Computed values

NbEuO₂N [#123] | r2SCAN meta-GGA | crystallographic density Dx: 7.38 g/cm³ | energy above the lowest-energy combination of other phases: 63 meV per atom | cohesive energy per atom: 6.30 eV/atom | DOS at EF: 0.31 per eV per atom
NiS₂O₇ [#5] | r²SCAN+U | crystallographic density Dx: 3.32 g/cm³
Ni₆FeV [#123] | r²SCAN+rVV10 | crystallographic density Dx: 8.87 g/cm³ | energy above the lowest-energy combination of other phases: 38 meV per atom | cohesive energy per atom: 5.06 eV/atom | DOS at EF: 0.40 per eV per atom
Na₂KP [#194] | r²SCAN+rVV10 | crystallographic density Dx: 1.75 g/cm³ | energy above the lowest-energy combination of other phases: 90 meV per atom | cohesive energy per atom: 2.04 eV/atom
Co₂HgO₄ [#227] | r2SCAN meta-GGA | crystallographic density Dx: 8.53 g/cm³ | energy above the lowest-energy combination of other phases: 39 meV per atom | cohesive energy per atom: 4.06 eV/atom
Ca5Ni9Sn2B2 [P-6m2] | r2SCAN meta-GGA | crystallographic density Dx: 5.93 g/cm³ | energy above the lowest-energy combination of other phases: 65 meV per atom | cohesive energy per atom: 4.30 eV/atom | DOS at EF: 0.82 per eV per atom
LiFeCr4S8 [F-43m] | r2SCAN meta-GGA | crystallographic density Dx: 3.51 g/cm³ | cohesive energy per atom: 4.18 eV/atom
CsAg2Br3 [Cmcm] | r²SCAN+rVV10 | crystallographic density Dx: 4.97 g/cm³ | energy above the lowest-energy combination of other phases: 17 meV per atom | cohesive energy per atom: 2.89 eV/atom
TiRhTe [#216] | GGA-PBE | crystallographic density Dx: 7.76 g/cm³ | energy above the lowest-energy combination of other phases: 176 meV per atom | cohesive energy per atom: 5.02 eV/atom | DOS at EF: 0.94 per eV per atom
CuS [#166] | r2SCAN meta-GGA | crystallographic density Dx: 4.72 g/cm³ | cohesive energy per atom: 3.71 eV/atom | DOS at EF: 0.582 per eV per atom; vs observed: CuS (P63/mmc): cohesive energy = 670.2 kJ/mol (standard enthalpy of atomisation at 298 K); CuS (hexagonal, P63/mmc): density = 4.64 g/cm³
AlLiB₄ [#191] | r2SCAN meta-GGA | crystallographic density Dx: 2.47 g/cm³ | energy above the lowest-energy combination of other phases: 66 meV per atom | cohesive energy per atom: 5.13 eV/atom | DOS at EF: 0.19 per eV per atom
Os₇Hf₄Si₆ [#229] | GGA-PBE | crystallographic density Dx: 14.03 g/cm³ | energy above the lowest-energy combination of other phases: 25 meV per atom | cohesive energy per atom: 7.23 eV/atom | DOS at EF: 0.19 per eV per atom